DFT results

Compound & Symmetry & System & Theory & Remark & Highest phonon wavenumber at q = 0 (without LO–TO splitting) [cm^-1] \\
\hline
Ni$_{5}$Pt & P$\bar{6}$m2 & - & DFT (PBEsol) & without LO-TO splitting & 295 \\
As$_{2}$Ga$_{5}$N$_{3}$ & R3m & - & DFT (PBEsol) & without LO-TO splitting & 624 \\
Ba$_{3}$SSe$_{2}$ & P$\bar{3}$m1 & - & r²SCAN+rVV10 & without LO-TO splitting & 211 \\
AgAuLaPd & R3m & - & SevenNet-l3i5 (machine-learned potential) & without LO-TO splitting & 146 \\
F$_{7}$H$_{5}$K$_{2}$ & P2$_{1}$/c & - & DFT (r2SCAN) & without LO-TO splitting & 3188 \\
Ba2HgNRu & P4/mmm, tetragonal & - & SevenNet-0 (machine-learned potential) & without LO-TO splitting & 445 \\
Hf3Mo2C2N3 & R3m & - & MACE-MPA-0 (machine-learned potential) & without LO-TO splitting & 542 \\
AuCoIn$_{3}$ & P3m1 & - & MACE-MPA-0 (machine-learned potential) & without LO-TO splitting & 181 \\
hocartite (Ag$_{2}$FeS$_{4}$Sn) & - & - & DFT (r2SCAN) & without LO-TO splitting & 318 \\
TiRh2Ga & I4/mmm & - & hybrid DFT (HSE06) & without LO-TO splitting & 259 \\
La$_{2}$N$_{2}$Te$_{2}$Zr & I4/mmm & - & DFT (r2SCAN) & has imaginary modes; without LO-TO splitting & 476 \\
AlAuGa$_{4}$Sb$_{6}$ & P3m1 & - & PET-OMAD-S (machine-learned potential) & without LO-TO splitting & 312 \\
TiW & Fd$\bar{3}$m & - & PET-OMAD-S (machine-learned potential) & without LO-TO splitting & 270 \\
CsO$_{2}$Tl & R$\bar{3}$m & biaxially strained by -2.25% in the (0001) plane, cell otherwise fixed & DFT (r2SCAN) & without LO-TO splitting & 437 \\
L12 Pt3Sn & Pm-3m & - & PET-OMat-S (machine-learned potential) & without LO-TO splitting & 167 \\
MgZnO2 & Pmc21 & - & DFT (r2SCAN) & without LO-TO splitting & 558 \\
PdPt$_{4}$ & C2/m & - & SevenNet-l3i5 (machine-learned potential) & without LO-TO splitting & 180 \\
BaCdO$_{2}$ & Pnma & - & DFT (r2SCAN) & without LO-TO splitting & 484 \\
Al$_{2}$Ga$_{3}$N$_{4}$P & Cm & - & SevenNet-0 (machine-learned potential) & without LO-TO splitting & 604 \\
Ba$_{3}$MnS$_{6}$Y & R$\bar{3}$c & - & r²SCAN+rVV10 & has imaginary modes; without LO-TO splitting & 309 \\
CuAlTe2 & I-42d & - & r²SCAN+rVV10 & without LO-TO splitting & 323 \\
Ba$_{3}$Cu$_{2}$Si$_{4}$ & C2/m & - & PET-OMat-S (machine-learned potential) & without LO-TO splitting & 364 \\
BaF$_{6}$MgNi & P$\bar{3}$1c & - & r²SCAN+U & without LO-TO splitting & 528 \\
Pt2AgIn & P4/mmm & - & DFT (r2SCAN) & without LO-TO splitting & 180 \\